Computed values

| formula | symmetry | method | lowest optical phonon at the zone centre (negative if imaginary) [cm⁻¹] |
|---|---|---|---|
| LuGaSe2 | R-3m | PET-OMat-S (machine-learned potential) | 55.38 |